{"compound": "Hg2In3", "space_group": "I-43d", "method": "r2SCAN", "width of the photon-energy interval showing hyperbolic behaviour [eV]": 0.00, "metric chroma (C*)": 1, "CIELAB L*": 93, "CIE a*": 0.00, "b*": 1, "minimum plasma energy over polarizations [eV]": 3.60}
{"compound": "BiSc4Te3", "space_group": "P63/mmc", "method": "r2SCAN", "width of the photon-energy interval showing hyperbolic behaviour [eV]": 0.00, "metric chroma (C*)": 9, "CIELAB L*": 59, "CIE a*": 5, "b*": -7, "minimum plasma energy over polarizations [eV]": 2.77}
{"compound": "Sc11Ru4", "space_group": "Fm-3m", "method": "r2SCAN", "width of the photon-energy interval showing hyperbolic behaviour [eV]": 0.00, "metric chroma (C*)": 1, "CIELAB L*": 76.7, "CIE a*": -1, "b*": -1, "minimum plasma energy over polarizations [eV]": 1.64}
{"compound": "MnPtSi", "space_group": "F-43m", "method": "r2SCAN", "width of the photon-energy interval showing hyperbolic behaviour [eV]": 0.00, "metric chroma (C*)": 19, "CIELAB L*": 62, "CIE a*": 6, "b*": -18, "minimum plasma energy over polarizations [eV]": 5.83}